First-principles data

I vacancy in Mg8B5N10I (Imma) was studied in DD-RSH-CAM, where its transition level above valence band (+1/0) equals 4.07 eV, its transition level below conduction band (+1/0) equals 1.30 eV, its transition level above valence band (0/-1) equals 4.91 eV and its transition level below conduction band (0/-1) equals 0.45 eV. A C vacancy (VC) in C10Cl8 (P21/c, monoclinic) (4e (0.34, 0.06, 0.3)) was studied in DD-RSH-CAM, where its transition level above valence band (-1/-2) equals 3.83 eV and its transition level below conduction band (-1/-2) equals 0.26 eV. Substitutional Al on the Mg site (AlMg) in CuInMg2S4 (I-42m, tetragonal) was studied in DD-RSH-CAM (remark: further charges may be stable), where its transition level above valence band (+1/0) equals 3.28 eV and its transition level below conduction band (+1/0) equals 0.05 eV. Within HSE06 hybrid DFT, S on O's site in beta-Mg2P2O7 (C2/m) (site 8j at 0.23 0.15 0.22) is found to have a transition level above valence band (+2/+1) of 1.63 eV, a transition level below conduction band (+2/+1) of 5.87 eV, a transition level above valence band (+1/0) of 1.63 eV and a transition level below conduction band (+1/0) of 5.86 eV.